Computed values

| compound | symmetry | functional | result |
|---|---|---|---|
| trigonal Ta2VO6 | P-31m | r2SCAN+U | modulus of elasticity in shear 77.4 GPa; Young's modulus of elasticity 196 GPa; negative ratio of transverse to axial strain 0.27; ρ_calc 7.96 g cm⁻³; bulk modulus under hydrostatic loading 125 GPa; elastic anisotropy index Aᵁ 0.64 |
| cubic La21Fe8C12Bi7 | Fm-3m | r²SCAN | modulus of elasticity in shear 39.6 GPa; Young's modulus of elasticity 97.7 GPa; negative ratio of transverse to axial strain 0.23; ρ_calc 7.16 g cm⁻³; bulk modulus under hydrostatic loading 61.4 GPa; elastic anisotropy index Aᵁ 0.04 |
| triclinic Ba2B2O5 | P-1 | r²SCAN | modulus of elasticity in shear 18 GPa; Young's modulus of elasticity 48 GPa |
| Y4RuAl12 | Im-3m | r²SCAN | modulus of elasticity in shear 59.2 GPa; Young's modulus of elasticity 146 GPa; negative ratio of transverse to axial strain 0.23; ρ_calc 4.05 g cm⁻³; bulk modulus under hydrostatic loading 90.0 GPa; elastic anisotropy index Aᵁ 0.00 |
| yaroshevskite (Cu9V4O18Cl2) | - | r²SCAN | modulus of elasticity in shear 30.4 GPa; Young's modulus of elasticity 78.0 GPa; negative ratio of transverse to axial strain 0.28; ρ_calc 4.27 g cm⁻³; bulk modulus under hydrostatic loading 50.9 GPa; elastic anisotropy index Aᵁ 2.6 |
| LaYCo2Sn2C | Cm | r²SCAN | modulus of elasticity in shear 40.9 GPa; Young's modulus of elasticity 107 GPa; negative ratio of transverse to axial strain 0.31; ρ_calc 7.18 g cm⁻³; bulk modulus under hydrostatic loading 92.9 GPa; elastic anisotropy index Aᵁ 0.33 |
| trigonal LaYZn2Ga2 | P3m1 | r²SCAN | modulus of elasticity in shear 54.1 GPa; Young's modulus of elasticity 130 GPa; negative ratio of transverse to axial strain 0.20; ρ_calc 6.39 g cm⁻³; bulk modulus under hydrostatic loading 72.2 GPa; elastic anisotropy index Aᵁ 0.36 |
| tetragonal Ba2Ca2As2O | I4/mmm | r2SCAN+rVV10 | modulus of elasticity in shear 34 GPa; Young's modulus of elasticity 84 GPa |